Calculated properties

r2SCAN, quasi-harmonic to first order, at constant pressure, with the electrons' part, if any run on Sc3TiO6 (space group Ia-3) finished: heat capacity at constant pressure at 300 K (r2SCAN) = 193 J/(mol K)
r2SCAN, quasi-harmonic to first order, at constant pressure, with the electrons' part, if any run on LuZrCo4 (space group F-43m) finished: heat capacity at constant pressure at 300 K (r2SCAN) = 148.2 J/(mol K)
r2SCAN, quasi-harmonic to first order, at constant pressure, with the electrons' part, if any run on CaZr(BO3)2 (space group R-3) finished: heat capacity at constant pressure at 300 K (r2SCAN) = 162 J/(mol K)
r2SCAN, quasi-harmonic to first order, at constant pressure, with the electrons' part, if any run on CaRuRhSi2 (space group I-4m2) finished: heat capacity at constant pressure at 300 K (r2SCAN) = 113.0 J/(mol K)
r2SCAN, quasi-harmonic to first order, at constant pressure, with the electrons' part, if any run on BCN (space group P2/m) finished: heat capacity at constant pressure at 300 K (r2SCAN) = 24.9 J/(mol K)
r2SCAN, quasi-harmonic to first order, at constant pressure, with the electrons' part, if any run on Nb2Rh (space group P42/mnm) finished: heat capacity at constant pressure at 300 K (r2SCAN) = 73.8 J/(mol K)
r2SCAN, quasi-harmonic to first order, at constant pressure, with the electrons' part, if any run on ScAlB3 (space group R-3m) finished: heat capacity at constant pressure at 300 K (r2SCAN) = 84.5 J/(mol K)
r2SCAN, quasi-harmonic to first order, at constant pressure, with the electrons' part, if any run on YTa3N6 (space group P21/m) finished: heat capacity at constant pressure at 300 K (r2SCAN) = 187 J/(mol K)